Computed values

compound; symmetry; method; plasma frequency ωp [eV]; Fermi velocity vF (rms) [×10⁵ m/s]; ρ0λ product [×10⁻¹⁶ Ω m²]; minimum plasma frequency [eV]; ωp,max [eV]; ρ0λ along the best axis [×10⁻¹⁶ Ω m²]
LaMgPt₂P₂; P3̄m1; r²SCAN; 4.25; 7.97; 22.1; 1.62; 5.08; 15.5